We ran r2SCAN+rVV10 on Ta(110) on Nb2O5(111) (B-type pentoxide structure) (remark: this method failed its lab check) and found that its work of separation is 2.85 J/m², its work of adhesion (at most twice the metal's surface energy) is 2.85 J/m² and its contact angle is 90 degrees.
We ran DFT-r2SCAN on Ir<sub>2</sub>Sb<sub>2</sub>Sr (C2/m, monoclinic) and found that its colour CIELAB (L*) is 73, its colour CIELAB (a*) is -4, its colour CIELAB (b*) is 4 and its colour CIELAB (C*) is 5.